AsSeCl [P21/m] by HSE06+D3(BJ) => calculated energy band gap 1.41 eV